Computed values

Mg2Ni3B in R-3m by SevenNet-0 (machine-learned potential) → cell volume (hexagonal axes) 213.1 Å³, number of formula units Z 3
orthorhombic ordered CaMgAu2Al0.5Ga0.5 in C222 by HSE06 → cell volume (20 atoms) 429.6 Å³, volume per atom 21.48 Å³
Y4PbPTe2 in Imma by HSE03 → cell volume 899.4 Å³, number of atoms in the cell 32, volume per atom 28.11 Å³
orthorhombic P4 Sr3 in Fdd2 by MACE-MPA-0 (machine-learned potential) → cell volume (56 atoms) 1463 Å³, volume per atom 26.12 Å³
TiSe in Pnma by PBEsol → cell volume 134.6 Å³, number of atoms in the cell 8
NaCaYMoO6 in P21 by r2SCAN → cell volume (Z = 2) 253.6 Å³, volume per atom 12.68 Å³
MoVC2 in R3m by r2SCAN+SOC → cell volume (hexagonal axes, 12 atoms) 144.3 Å³
orthorhombic Cl4 S1 Se3 Y4 in Fmm2 by r2SCAN+D3(BJ) → cell volume (Z = 4) 1347 Å³, volume per atom 28.06 Å³